First-principles data

[PET-OMat-S (machine-learned potential)] rhombohedral Nb8Cu3NiAl12 (R-3m): cell volume (hexagonal axes, Z = 3) = 1098 Å³, volume per atom = 15.25 Å³
[GGA-PBE] Sr2SnS3F2 (Pnma): cell volume (32 atoms) = 692.2 Å³